Zn6BaGe2 [P4/mmm] | r2SCAN meta-GGA | electrons per atom (filled shells, Ge 4p) 3.8 | band centre from the Fermi level (filled shells, Ge 4p) -2.88 eV
RbSr3Cu4Cl12 [R32] | r²SCAN+U+rVV10 | electrons per atom (filled shells, Rb 4p) 6.0 | band centre from the Fermi level (filled shells, Rb 4p) -9.75 eV | electrons per atom (filled shells, Cu 3d) 9.7 | band centre from the Fermi level (filled shells, Cu 3d) -1.96 eV | electrons per atom (filled shells, Cl 3p) 5.7 | band centre from the Fermi level (filled shells, Cl 3p) -2.84 eV
WUO5 [P2221] | r²SCAN+U | electrons per atom (filled shells, U 6d) 1.5 | band centre from the valence band top (filled shells, U 6d) -5.41 eV | electrons per atom (filled shells, U 5f) 2.5 | band centre from the valence band top (filled shells, U 5f) -2.80 eV | electrons per atom (filled shells, W 5d) 3.3 | band centre from the valence band top (filled shells, W 5d) -5.31 eV
Os2ThB2 [Fddd] | r2SCAN meta-GGA | electrons per atom (filled shells, Th 6d) 2.5 | band centre from the Fermi level (filled shells, Th 6d) -3.30 eV | electrons per atom (filled shells, Th 5f) 0.6 | band centre from the Fermi level (filled shells, Th 5f) -2.12 eV | electrons per atom (filled shells, Os 5d) 6.9 | band centre from the Fermi level (filled shells, Os 5d) -3.32 eV
Sn2AuTe [R3m] | r²SCAN+rVV10 | electrons per atom (filled shells, Te 5s) 1.8 | band centre from the Fermi level (filled shells, Te 5s) -11.41 eV | electrons per atom (filled shells, Te 5p) 4.1 | band centre from the Fermi level (filled shells, Te 5p) -3.06 eV
ZnPd3Y2Si4 [P-4m2] | r2SCAN meta-GGA | electrons per atom (filled shells, Y 4d) 2.2 | band centre from the Fermi level (filled shells, Y 4d) -2.69 eV | electrons per atom (filled shells, Pd 4d) 9.2 | band centre from the Fermi level (filled shells, Pd 4d) -4.43 eV | electrons per atom (filled shells, Zn 3d) 9.9 | band centre from the Fermi level (filled shells, Zn 3d) -7.76 eV
Au3Ba2Si [Pmm2] | r2SCAN meta-GGA | electrons per atom (filled shells, Ba 5p) 6.0 | band centre from the Fermi level (filled shells, Ba 5p) -13.80 eV | electrons per atom (filled shells, Au 5d) 9.8 | band centre from the Fermi level (filled shells, Au 5d) -4.64 eV | electrons per atom (filled shells, Si 3p) 3.6 | band centre from the Fermi level (filled shells, Si 3p) -2.32 eV
CoZrScGe2 [C2/m] | r2SCAN meta-GGA | electrons per atom (filled shells, Sc 3d) 1.9 | band centre from the Fermi level (filled shells, Sc 3d) -2.12 eV | electrons per atom (filled shells, Zr 4d) 3.1 | band centre from the Fermi level (filled shells, Zr 4d) -1.78 eV | electrons per atom (filled shells, Co 3d) 7.9 | band centre from the Fermi level (filled shells, Co 3d) -1.98 eV